Crystal; Space group; Functional; Lateral contraction ratio ν; D_calc [g/cm^3]; Bulk modulus −V(∂P/∂V) [GPa]
intermetallic Ba2Ag4InGa3; P-4m2, tetragonal; r2SCAN meta-GGA; 0.39; 7.04; 53.7